Calculations on IrNiCo (C2/m) with r2SCAN yield a sizes of spin moments (with spin-orbit coupling, Co) of 2.05 μB, a sizes of spin moments (with spin-orbit coupling, Ni) of 0.78 μB, a sizes of spin moments (with spin-orbit coupling, Ir) of 0.72 μB and a net spin moment (with spin-orbit coupling) of 3.39 μB per formula unit.
With r2SCAN, we obtain for SnIn$_5$Sc$_6$ (Immm) a sizes of spin moments (with spin-orbit coupling, Sc) of 0.42 μB.